Simulation summary

Within r2SCAN+rVV10 with HSE06 band edges, P6/mmm LaZn5(11-21) on Pmc21 AlGaN2(010) [wurtzite (10-10)] (remark: this method failed a lab check: a barrier's change between two metals on one substrate) is found to have a Schottky barrier Φn of 2.11 eV and a Schottky barrier Φp of 2.28 eV.